formula  theory  remark  result
CuGa2 with Ag on 3 of 7 Cu sites and Sn on 7 of 14 Ga sites  r²SCAN  it fails the test of stability  relative volume change upon formation from the pure elements -1.86 %; formation energy (E_form) 0.0404 eV/atom; energy above the convex hull of competing phases 0.086 eV/atom
Ni13In9  r²SCAN  -  relative volume change upon formation from the pure elements -14.6 %; formation energy (E_form) -268 kJ/mol; energy above the convex hull of competing phases 119 kJ/mol; tensile modulus 142 GPa; bulk elastic modulus 141 GPa; elastic shear modulus 53 GPa
Au7In3 with 4/42 substitution of Au atoms by Ag and 4/18 substitution of In atoms by Bi  r²SCAN  it fails the test of stability  relative volume change upon formation from the pure elements -4.71 %; formation energy (E_form) -0.1137 eV/atom; energy above the convex hull of competing phases 0.0188 eV/atom
AuIn2 in which bismuth replaces 1 of 14 indium atoms  r²SCAN  -  relative volume change upon formation from the pure elements 1.18 %; formation energy (E_form) -0.282 eV/atom; energy above the convex hull of competing phases 0.0096 eV/atom
CuSn in which gold replaces 3 of 10 copper atoms  r²SCAN  -  relative volume change upon formation from the pure elements -2.65 %; formation energy (E_form) -0.1008 eV/atom; energy above the convex hull of competing phases -0.0030 eV/atom
Cu5Sn4 with 7/15 substitution of Cu atoms by Au and 5/12 substitution of Sn atoms by Pb  r²SCAN  -  relative volume change upon formation from the pure elements -1.57 %; formation energy (E_form) -0.0537 eV/atom; energy above the convex hull of competing phases 0.047 eV/atom
Ni5Al3 in which cobalt replaces 3 of 15 nickel atoms  r²SCAN  -  relative volume change upon formation from the pure elements -10.4 %; formation energy (E_form) -0.499 eV/atom; energy above the convex hull of competing phases 0.035 eV/atom
Cu3Sn with Sb on 5 of 10 Sn sites  r²SCAN  -  relative volume change upon formation from the pure elements -10.72 %; formation energy (E_form) 0.0466 eV/atom; energy above the convex hull of competing phases 0.0596 eV/atom
Ag3Sn with 7/18 substitution of Ag atoms by Cu and 2/6 substitution of Sn atoms by Ga  r²SCAN  it fails the test of stability  relative volume change upon formation from the pure elements -6.18 %; formation energy (E_form) 0.0235 eV/atom; energy above the convex hull of competing phases 0.069 eV/atom
Cu6Sn5 with Au on 5 of 12 Cu sites and Sb on 2 of 10 Sn sites  r²SCAN  -  relative volume change upon formation from the pure elements -3.85 %; formation energy (E_form) -0.0677 eV/atom; energy above the convex hull of competing phases 0.0375 eV/atom
Cu9Al4 with 4/36 substitution of Cu atoms by Fe and 2/16 substitution of Al atoms by Ga  r²SCAN  it fails the test of stability  relative volume change upon formation from the pure elements -4.17 %; formation energy (E_form) -0.164 eV/atom; energy above the convex hull of competing phases 0.053 eV/atom
Au8Al3 with Ag on 3 of 32 Au sites  r²SCAN  -  relative volume change upon formation from the pure elements -1.85 %; formation energy (E_form) -0.271 eV/atom; energy above the convex hull of competing phases -0.0034 eV/atom
crystalline NiGa5  r²SCAN  -  relative volume change upon formation from the pure elements -11.26 %; formation energy (E_form) -88.50 kJ/mol; energy above the convex hull of competing phases 14.52 kJ/mol; tensile modulus 136.400 GPa; bulk elastic modulus 91.3 GPa; elastic shear modulus 54.5 GPa
Au4Al with 6/16 substitution of Au atoms by Pt and 2/4 substitution of Al atoms by Pb  r²SCAN  it fails the test of stability  relative volume change upon formation from the pure elements 0.69 %; formation energy (E_form) -0.1712 eV/atom; energy above the convex hull of competing phases 0.1616 eV/atom
AuAl2 with 1/7 substitution of Au atoms by Pt and 7/14 substitution of Al atoms by Pb  r²SCAN  it fails the test of stability  relative volume change upon formation from the pure elements 9.52 %; formation energy (E_form) -0.252 eV/atom; energy above the convex hull of competing phases 0.10 eV/atom
Au7In3 in which lead replaces 7 of 18 indium atoms  r²SCAN  it fails the test of stability  relative volume change upon formation from the pure elements -1.41 %; formation energy (E_form) -0.109 eV/atom; energy above the convex hull of competing phases 0.017 eV/atom
NiAl3 with Fe on 2 of 8 Ni sites and Bi on 12 of 24 Al sites  r²SCAN  it fails the test of stability  relative volume change upon formation from the pure elements -0.481 %; formation energy (E_form) -0.0253 eV/atom; energy above the convex hull of competing phases 0.30 eV/atom
NiSn with 4/10 substitution of Ni atoms by Au and 4/10 substitution of Sn atoms by Ga  r²SCAN  -  relative volume change upon formation from the pure elements -6.00 %; formation energy (E_form) -0.248 eV/atom; energy above the convex hull of competing phases 0.045 eV/atom
CuBi in which nickel replaces 2 of 12 copper atoms  r²SCAN  -  relative volume change upon formation from the pure elements -8.04 %; formation energy (E_form) 0.0708 eV/atom; energy above the convex hull of competing phases 0.070 eV/atom
FeSn in which copper replaces 4 of 12 iron atoms  r²SCAN  it fails the test of stability  relative volume change upon formation from the pure elements -5.29 %; formation energy (E_form) 0.0440 eV/atom; energy above the convex hull of competing phases 0.0613 eV/atom
Cu5Sn4 with 7/15 substitution of Cu atoms by Zn and 6/12 substitution of Sn atoms by Al  r²SCAN  it fails the test of stability  relative volume change upon formation from the pure elements 0.759 %; formation energy (E_form) -0.0342 eV/atom; energy above the convex hull of competing phases 0.095 eV/atom
AgAl in which antimony replaces 2 of 10 aluminum atoms  r²SCAN  it fails the test of stability  relative volume change upon formation from the pure elements -2.28 %; formation energy (E_form) 0.0594 eV/atom; energy above the convex hull of competing phases 0.12 eV/atom
CuAl in which iron replaces 2 of 10 copper atoms  r²SCAN  -  relative volume change upon formation from the pure elements -0.492 %; formation energy (E_form) -0.216 eV/atom; energy above the convex hull of competing phases 0.0078 eV/atom
Cu9Al4 with 7/36 substitution of Cu atoms by Ag and 5/16 substitution of Al atoms by Sb  r²SCAN  it fails the test of stability  relative volume change upon formation from the pure elements -5.96 %; formation energy (E_form) -0.0501 eV/atom; energy above the convex hull of competing phases 0.11 eV/atom